Hf2TiNiSi4 [Pm] was studied in DFT-PBEsol, where its unit-cell volume equals 122.8 Å³ and its number of atoms in the cell equals 8.

Within r2SCANh, Li6O2(O2) [P-3m1] is found to have a unit-cell volume (10 atoms) of 83.10 Å³ and a volume per atom of 8.310 Å³.

Hg3Zn3Se5Te [P3m1] was studied in SevenNet-l3i5 (machine-learned potential), where its unit-cell volume (12 atoms) equals 337.8 Å³.

Pb2SeS3 [Fmm2] was studied in TPSS, where its unit-cell volume equals 588.0 Å³ and its number of formula units Z equals 4.

Within DFT-r2SCAN, In4AsTe3 [I4/mmm] is found to have a unit-cell volume (16 atoms) of 453.4 Å³.

Within DFT-PBE, Ag3Sb [Pmmn] is found to have a unit-cell volume of 159.2 Å³, a number of formula units Z of 2 and a volume per atom of 19.91 Å³.

LaBeSi [P63/mmc] was studied in DFT-PBE, where its unit-cell volume equals 122.1 Å³, its number of atoms in the cell equals 6 and its volume per atom equals 20.35 Å³.

Within r2SCAN+rVV10, defect chalcopyrite cadmium selenogallate [I-4] is found to have a unit-cell volume of 357.0 Å³ and a number of formula units Z of 2.